Calculations on the (100) face of Mo2IrB2 [Pnnm] (outermost layer Mo, subsurface IrB2) with r2SCAN meta-GGA yield an E_surf of 3.26 J m-2. With r2SCAN meta-GGA, we obtain for the (10-12) face of Li5Ag4Sb3 [P3m1] an E_surf of 0.52 J m-2. Calculations on the (10-1) face of Co4P3S [Pm] with r²SCAN+rVV10 yield an E_surf of 1.26 J m-2. Calculations on the (310) face of Sr3In4Ga2As6 [C2/c] with r2SCAN meta-GGA yield an E_surf of 0.65 J m-2. Calculations on the (132) face of Nb3GaN [Cmcm] with r2SCAN meta-GGA yield an E_surf of 2.32 J m-2. With r2SCAN meta-GGA, we obtain for the (211) face of L12 yttrium trialuminide an E_surf of 1.11 J m-2. Calculations on the (101) face of C10H8Cl2N2OPb [C2] (outermost layer H, subsurface H and HCl) with r²SCAN+rVV10 yield an E_surf of 0.17 J m-2. With r2SCAN meta-GGA, we obtain for the (21-32) surface of Hf3Ta2Si3N [P63/mcm] an E_surf of 2.50 J m-2.